First-principles data

Q: What does DFT (PBE) give for tetragonal AlGd3Zn [P4_2nm, #102]?
A: The crystal density is 7.18 g/cm³, the decomposition energy ΔEd (compound minus competing phases) is 26 meV/atom, the cohesive energy per atom is 3.41 eV/atom and the DOS at the Fermi level is 1.29 per eV per atom.

Q: What does DFT (PBEsol) give for CdGeN2 [R3m]?
A: The elastic stiffness coefficient c33 is 297.2 GPa, the elastic stiffness coefficient c44 is 42.21 GPa, the VRH Poisson's ratio is 0.342, the polycrystalline longitudinal elastic wave velocity vl is 5.394 km s⁻¹, the polycrystalline shear wave velocity is 2.642 km s⁻¹ and the Debye temperature from elastic wave velocities is 371.2 K.

Q: What does DFT (PBE) give for C15 NaPt2 [Fd-3m]?
A: The net magnetic moment μ is 0.0 μ_B/atom.

Task: estimate the r²SCAN's bands with HSE06's correction to the gap (with spin-orbit coupling) result for tetragonal OSZr [P4/nmm, #129] (temperature: 300, carriers: holes, doping: 19).
Answer: calculated fundamental gap including spin–orbit effects 1.61 eV

Task: estimate the r²SCAN+rVV10 result for 1T-S2Zr [P-3m1, #164].
Answer: mean atomic volume 23 Å³ per atom

Q: What does r2SCAN meta-GGA give for rhombohedral FO3Rb [R3m, #160] (remark: doubtful)?
A: The mean atomic volume is 19 Å³ per atom.

Q: What does DFT (PBEsol) give for wurtzite CdSe [P63mc]?
A: The calculated Eg (direct) is 0.541 eV.
Measurements on it find a band gap of 1.74 eV (300 K).

Task: estimate the r2SCAN meta-GGA result for rhombohedral I6NbTl [R-3, #148].
Answer: ion-clamped dielectric constant 10.57

Task: estimate the r²SCAN+U result for tetragonal MgNiO2 [P4/mmm, #123].
Answer: crystal density 5.20 g/cm³ and decomposition energy ΔEd (compound minus competing phases) -7 meV/atom

Q: What does HSE06 hybrid DFT give for orthorhombic Br2Cl4Sn3 [Pnma, #62]?
A: The calculated lowest direct bandgap is 3.43 eV.

Q: What does r²SCAN+rVV10 with independent particles and HSE06's gap give for orthorhombic Br2O2U [Cmmm, #65]?
A: The ion-clamped dielectric constant within the independent-particle approximation (IPA) is 3.77, the Abbe no. is 14.2, the spread of the absorption onset energy E_onset between polarisations is 0.50 eV, the theoretical maximum solar cell efficiency for a film 500 nm thick is 2.6 % and the α(589 nm) is 0.00 per μm.

Task: estimate the r2SCAN meta-GGA result for rhombohedral AsF6Na [R3, #146].
Answer: crystal density 2.91 g/cm³, decomposition energy ΔEd (compound minus competing phases) 41 meV/atom and cohesive energy per atom 3.70 eV/atom